DFT results

crystal; space group; theory; energy difference ΔE with respect to the zincblende phase [meV atom⁻¹]
wurtzite BP; P63mc; vdW-DF3-opt2; 12.89